Crystal	Space group	Theory	Remark	Result
ScTiZn₄Al₂	P4/mmm	PBEsol	-	magnetic moment per formula unit 0.41 μB
Na₅Bi₂	Ibam	r2SCAN	the magnetic order is undecided	total spin moment 0.00 μB per formula unit